{"compound": "ZrP₂ (zirconium diphosphide)", "space_group": "Pnma, orthorhombic", "system": "point defect v_Zr×, zirconium chemical potential at its upper limit", "method": "DFT (r2SCAN)", "ΔEf without atomic relaxation [eV]": 5.54, "ΔM_net [Bohr magnetons]": 0.0}